We ran r2SCAN+rVV10 on orthorhombic Y(HSeO3)(SeO3)·2H2O in #19 and found that its energy above hull is 0.0 meV/atom, its cohesive energy is 4.26 eV/atom and its density is 3.52 g/cm³.
We ran r²SCAN on orthorhombic RbBe2PH2 in #63 and found that its energy above hull is 0.0 meV/atom, its cohesive energy is 3.17 eV/atom and its density is 2.33 g/cm³.
When orthorhombic Cs5PmO4 in #59 is calculated with r2SCAN+rVV10 (remark: 4f levels left out), the energy above hull is 42 meV/atom and the density is 5.04 g/cm³.
We ran r²SCAN on orthorhombic La3SbN2 in #59 and found that its energy above hull is 13 meV/atom, its cohesive energy is 5.54 eV/atom, its density is 6.37 g/cm³ and its formation energy with spin-orbit coupling is -1.556 eV/atom.
When hilgardite-type Sr2B5O9Cl is calculated with r²SCAN, the energy above hull is 0.0 meV/atom, the cohesive energy is 6.49 eV/atom and the density is 3.23 g/cm³.
When orthorhombic Na2FeTcF8 in #65 is calculated with r2SCAN+U, the energy above hull is 38 meV/atom and the density is 3.58 g/cm³.
We ran r²SCAN on monoclinic PbAmF7 in #4 and found that its energy above hull is 36 meV/atom, its cohesive energy is 4.19 eV/atom, its density is 6.39 g/cm³ and its formation energy with spin-orbit coupling is -2.924 eV/atom.
When SrGe2I6 in C2/m is calculated with r2SCAN+rVV10, the energy above hull is 23 meV/atom, the cohesive energy is 2.92 eV/atom, the density is 4.69 g/cm³ and the formation energy with spin-orbit coupling is -0.815 eV/atom.